compound  space group  system  method  remark  static k value  measured
NaCl-type LiF  -  -  LDA  -  8.0  static permittivity = 9.3 (NaCl structure, single crystal, 298 K)
SrZrO3  Pnma  -  r2SCAN  -  35.6  static permittivity = 38 (ceramic, 293 K)
corundum-type In2O3  -  -  PBEsol  doubtful  12.8  -
trigonal ZnBeTe2  P3m1, trigonal  -  PBEsol  -  9.7  -
rhombohedral Al2CS  R3m, rhombohedral  -  PBE  -  11.2  -
trigonal HfPI  P3m1, trigonal  -  PBE+D3(BJ)  -  18.3  -
tetragonal Na3K2Cl5  I4/mmm, tetragonal  -  PBEsol  -  8.4  -
orthorhombic ZnMgO2  Pmn21, orthorhombic  (001)-plane biaxial strain: +1.6%, cell clamped out of plane  PBE  -  8.3  -
rock-salt LiH  -  (001)-plane biaxial strain: +2%, cell clamped out of plane  PBEsol  -  15.4  unstrained LiH (Fm-3m): static permittivity = 13.2 (298 K, lithium-6 isotope)
rhombohedral VLi7O6  R3, rhombohedral  -  PBEsol  -  25.7  -
spinel Al2CdSe4  -  -  PBE  doubtful  13.5  -
rhombohedral SnHfMg2O6  R3, rhombohedral  -  PBEsol  -  13.7  -
rhombohedral Al5P4As  R3m, rhombohedral  -  PBE  -  10.6  -
monoclinic ScCo3O6  C2/m, monoclinic  -  r2SCAN  -  13.1  -
monoclinic TiPN3  Cc, monoclinic  -  r2SCAN  -  10.7  -
monoclinic LuCl3  C2/m, monoclinic  -  r2SCAN+rVV10  -  5.4  -